{"compound": "CuAu-ordered Ga2PAs", "method": "GFN1-xTB (tight binding)", "unit-cell volume [Å³]": 92.71, "number of formula units Z": 1}
{"compound": "Mg2ZnBN3", "space_group": "No. 194", "method": "r²SCAN", "unit-cell volume (14 atoms) [Å³]": 169.3, "volume per atom [Å³]": 12.09}